DFT results

Calculations on Nowotny chimney-ladder Mn$_{15}$Si$_{26}$ with r2SCANh yield a formation energy of 0.0 eV per atom.